Computed values

When trigonal B4P2AsSb (space group P3m1) is calculated with PET-OMAD-S (machine-learned potential), the unit cell volume (8 atoms) is 108.6 Å³.
We ran AM05 on rhombohedral CoLa2MnO6 and found that its unit cell volume (hexagonal axes, Z = 3) is 339.6 Å³.